Computed values

Fr2NpF6 [P-3m1, no. 164] was studied in r2SCAN+U, where its magnetisation equals 0.18 T.
Within DFT-r2SCAN, Ba3Rh2Sn4 [C2/m, no. 12] is found to have an interband ε2 (3 eV) of 9.6 and an interband ε2 (5 eV) of 6.5.
Pb(SeH)I [P63mc] was studied in r2SCAN shifted to the HSE06 gap with spin–orbit coupling, where its theoretical onset above band gap equals 0.78 eV, its onset of direct absorption at 10 per μm equals 2.74 eV, its direct absorption at 589 nm equals 0.00 per μm and its efficiency of an ideal solar cell 0.5 μm thick by direct absorption equals 7.4 %.
Within DFT-r2SCAN, ZnMnN2 [P3m1, no. 156] is found to have a net moment of 0.00 μB per atom.